Calculated properties

Ga3AlP3N (space group R3m) by DFT (r2SCAN) → unit cell volume (hexagonal axes, 24 atoms) 428.8 Å³
ordered CdSe0.5Te0.5 (space group P3m1) by DFT (r2SCAN) → unit cell volume 128.0 Å³, number of atoms in the cell 4
brannerite-type zinc metavanadate by DFT (PBEsol) → unit cell volume 195.3 Å³, number of atoms in the cell 18
Pd4S (space group P-421c) by DFT (PBE) → unit cell volume (10 atoms) 152.1 Å³
Ga2ZrSc (space group Amm2) by DFT (r2SCAN) → unit cell volume 156.2 Å³, number of atoms in the cell 8
ScTa2Sn4 (space group I4/mmm) by r²SCAN+D3(BJ)-ATM → unit cell volume (14 atoms) 300.5 Å³, volume per atom 21.46 Å³
WAlC2 (space group P-6m2) by DFT (PBE) → unit cell volume (Z = 1) 46.74 Å³
ordered Zr0.25Hf0.25Ti0.5O2 (space group P2) by DFT (PBE) → unit cell volume 156.4 Å³, number of atoms in the cell 12, volume per atom 13.04 Å³
Sc2H2ClBr3 (space group P3m1) by DFT-LDA → unit cell volume (Z = 1) 138.9 Å³
NiRuSb6 (space group C2/m) by DFT (r2SCAN) → unit cell volume (32 atoms) 786.2 Å³
Be3Zn2Se5 (space group C2) by r²SCANh → unit cell volume (20 atoms) 383.8 Å³
rock-salt sodium fluoride (space group Fm-3m) by DFT (r2SCAN) → unit cell volume 96.96 Å³, number of atoms in the cell 8
Ac3Ca2Na3S8 (space group R-3m) by DFT (r2SCAN) → unit cell volume (hexagonal axes) 1266 Å³, number of formula units Z 3, volume per atom 26.37 Å³
Al3InP3Sb (space group Amm2) by DFT (r2SCAN) → unit cell volume 380.5 Å³, number of formula units Z 2
AlGa2P3 (space group I-4m2) by DFT (PBEsol) → unit cell volume 242.8 Å³, number of atoms in the cell 12
SnY (space group Cmcm) by DFT-LDA → unit cell volume 205.5 Å³, number of formula units Z 4